Computed values

[HSE] Ca2LaSe3 (Immm, No. 71): lowest optical phonon at the zone centre (negative if imaginary) = 86.99 cm⁻¹
[r²SCAN] Y6PtSe3S2 (C2/m): bulk modulus = 80 GPa
[r²SCAN and r²SCAN+rVV10] BaLaCuSeS2 (Cmcm): static dielectric constant = 13.6
[r²SCAN+rVV10 shifted to the HSE06 gap] CsAs4O6Br (P6/mmm, No. 191): refractive index at 589 nm (across c) = 2.04, refractive index at 589 nm (along c) = 1.88
[r²SCAN] CaAg2SnS4 (P-42m, No. 111): magnetic moment = 0.00 μB/atom
[r²SCAN+rVV10] (0001) Co2PdTe6 surface (P-31m, No. 162), NM calculation: surface energy = 0.35 J/m2
[r²SCAN+rVV10] CaC (C2/m): daylight through a 10 nm film = 73 %, width of hyperbolic range = 0.63 eV, mean interband ε2 from 800 to 2500 nm = 10
[r²SCAN+rVV10] BaSrRh2Ge2 (P4mm, No. 99): bulk modulus = 33 GPa
[r²SCAN with HSE06 band edges] Tc3Mo in contact with a-SiO2 (remark: a learned potential made the glass; doubtful): hole barrier = 4.947 eV
[r²SCAN] La2Ni3Si (P63/mmc): interband ε2 (3 eV) = 15, interband ε2 (5 eV) = 9.4
[PET-OMAD-S (machine-learned potential)] Pd5Zn (P4/mmm): bulk modulus = 183 GPa
[r²SCAN] AgCuPdF6 (P42nm, No. 102): rms displacement at 298 K (Ag, c) = 0.100 Å, rms displacement at 298 K (Ag, perpendicular to c) = 0.122 Å, rms displacement at 298 K (Cu, c) = 0.088 Å, rms displacement at 298 K (Cu, perpendicular to c) = 0.095 Å, rms displacement at 298 K (Pd, c) = 0.088 Å, rms displacement at 298 K (Pd, perpendicular to c) = 0.095 Å
[r²SCAN] Li6WN4 (P42/nmc, No. 137): elastic constant (C11) = 195 GPa, elastic constant (C12) = 53.0 GPa, elastic constant (C13) = 36.7 GPa, elastic constant (C33) = 169 GPa, elastic constant (C44) = 70.2 GPa, elastic constant (C66) = 83.3 GPa
[r²SCAN+D3(BJ)] Ca6SO2Cl6 (P-31m, No. 162): formation energy = -2.77 eV/atom
[r²SCAN+rVV10 with HSE06 band edges] Mg4Se3S (Pmn21), N on S's site: transition level above valence band (0/-1) = 0.80 eV, transition level below conduction band (0/-1) = 3.06 eV
[RPBE] (112) Pr2Ni2Sn surface (Immm, No. 71): adsorption energy of N by RPBE = -0.36 eV